{"formula": "AgInSnTe2Se2", "sg": "P1, triclinic", "xc": "DFT (r2SCAN)", "unit cell volume [Å³]": 224.0, "number of formula units Z": 1}
{"formula": "hcp copper", "xc": "DFT (PBEsol)", "unit cell volume [Å³]": 22.72, "number of atoms in the cell": 2}
{"formula": "FeCoPtNi", "sg": "R3m", "xc": "PET-OMat-S (machine-learned potential)", "unit cell volume (hexagonal axes) [Å³]": 150.8, "number of formula units Z": 3}
{"formula": "LiAlS2", "sg": "I-42d", "xc": "hybrid DFT (HSE06)", "unit cell volume (16 atoms) [Å³]": 315.7}
{"formula": "MoRe4Si3", "sg": "I4/mcm, tetragonal", "xc": "DFT (PBEsol)", "unit cell volume [Å³]": 432.3, "number of atoms in the cell": 32}
{"formula": "TaNb2C3", "sg": "P-3m1, trigonal", "xc": "PET-OMAD-S (machine-learned potential)", "unit cell volume (6 atoms) [Å³]": 66.02}
{"formula": "Ti2WSi2Ge4", "sg": "C2", "xc": "PET-OMAD-S (machine-learned potential)", "unit cell volume (Z = 2) [Å³]": 264.0}
{"formula": "B2 TmTl", "xc": "DFT (PBE)", "unit cell volume [Å³]": 53.22, "number of formula units Z": 1, "volume per atom [Å³]": 26.61}
{"formula": "Sc8AlGaN10", "sg": "R-3m", "xc": "PET-OMAD-S (machine-learned potential)", "unit cell volume (hexagonal axes) [Å³]": 640.2, "number of atoms in the cell": 60}
{"formula": "AgIO3", "sg": "Pca21", "xc": "vdW-DF2", "unit cell volume [Å³]": 698.4, "number of formula units Z": 8, "volume per atom [Å³]": 17.46}
{"formula": "Ca3SiO", "sg": "Imma, orthorhombic", "xc": "BEEF-vdW", "unit cell volume (20 atoms) [Å³]": 425.9}
{"formula": "BiB5O9", "sg": "P1, triclinic", "xc": "DFT (r2SCAN)", "unit cell volume [Å³]": 216.3, "number of atoms in the cell": 15}
{"formula": "Ba4Nb2O9", "sg": "P6_3/m, hexagonal", "xc": "hybrid DFT (HSE06)", "unit cell volume [Å³]": 527.6, "number of atoms in the cell": 30}
{"formula": "Sn5SeTe4", "sg": "C2/m, monoclinic", "xc": "DFT (PBE)", "unit cell volume [Å³]": 636.4, "number of atoms in the cell": 20}
{"formula": "Si2CGe", "sg": "R3m, rhombohedral", "xc": "DFT (PBE)", "unit cell volume (hexagonal axes) [Å³]": 183.5, "number of formula units Z": 3}
{"formula": "Sn2SiO4", "sg": "P-1", "xc": "r2SCAN+rVV10", "unit cell volume [Å³]": 436.0, "number of formula units Z": 4}
{"formula": "Si2GeSn", "sg": "Fmm2", "xc": "PET-OMAD-S (machine-learned potential)", "unit cell volume [Å³]": 404.1, "number of formula units Z": 4}
{"formula": "W2NiCu", "sg": "P1, triclinic", "xc": "DFT (r2SCAN)", "unit cell volume [Å³]": 1074, "number of atoms in the cell": 80}
{"formula": "Tl2Ta2O7", "sg": "Fd-3m, cubic", "xc": "DFT (r2SCAN)", "unit cell volume [Å³]": 1199, "number of atoms in the cell": 88}
{"formula": "WTe2 (tungsten(IV) telluride)", "sg": "R3m, rhombohedral", "xc": "vdW-DF2", "unit cell volume (hexagonal axes, Z = 3) [Å³]": 271.6}
{"formula": "In3Al2Sb5", "sg": "C2/m, monoclinic", "xc": "DFT (r2SCAN)", "unit cell volume [Å³]": 526.6, "number of formula units Z": 2}
{"formula": "La4Pd4Zn3Sn", "sg": "Pm", "xc": "DFT (PBEsol)", "unit cell volume [Å³]": 256.6, "number of atoms in the cell": 12}
{"formula": "Ag6SbAsO8", "sg": "P23", "xc": "TPSS", "unit cell volume (16 atoms) [Å³]": 241.8, "volume per atom [Å³]": 15.11}
{"formula": "ScInAl2N4", "sg": "Cm, monoclinic", "xc": "DFT-LDA", "unit cell volume [Å³]": 159.5, "number of atoms in the cell": 16, "volume per atom [Å³]": 9.971}
{"formula": "Si5C4Ge", "sg": "Imm2, orthorhombic", "xc": "PET-OMat-S (machine-learned potential)", "unit cell volume [Å³]": 241.5, "number of formula units Z": 2}
{"formula": "SnGeF4", "sg": "P21", "xc": "optB86b-vdW", "unit cell volume [Å³]": 200.8, "number of formula units Z": 2}
{"formula": "GaAl2N3", "sg": "P3m1", "xc": "DFT (PBE)", "unit cell volume (6 atoms) [Å³]": 66.12}
{"formula": "Al2Ga2P3As", "sg": "Fmm2, orthorhombic", "xc": "LAK", "unit cell volume (32 atoms) [Å³]": 690.0, "volume per atom [Å³]": 21.56}
{"formula": "RhRuAl2", "sg": "Fm-3m, cubic", "xc": "DFT (r2SCAN)", "unit cell volume (Z = 4) [Å³]": 210.8}
{"formula": "CrPt7", "sg": "Fm-3m, cubic", "xc": "DFT (r2SCAN)", "unit cell volume (Z = 4) [Å³]": 484.2, "volume per atom [Å³]": 15.13}
{"formula": "Sc3Ag2Al4", "sg": "C2/m", "xc": "DFT (r2SCAN)", "unit cell volume (Z = 2) [Å³]": 336.2}
{"formula": "La2PdCu5", "sg": "P2_1/m, monoclinic", "xc": "DFT (r2SCAN)", "unit cell volume [Å³]": 286.4, "number of formula units Z": 2}